First-principles data

r²SCAN+rVV10 with HSE06 band edges run on R-3m Ti5Al2C3(0001)/Pmc2_1 InGaN2(100) [wurtzite (11-20)] Schottky contact (remark: this method failed a lab check: a barrier's change between two metals on one substrate) finished: n-type Schottky barrier = -0.29 eV, p-type Schottky barrier = 1.89 eV
r2SCAN run on amorphous Ni-Au-P alloy (31 at.% Au and 25 at.% P, balance Ni) (remark: a learned potential made the glass; the alloy has partly unmixed) finished: harmonic heat capacity at 500 K = 0.256 J/g·K, harmonic heat capacity at 600 K = 0.258 J/g·K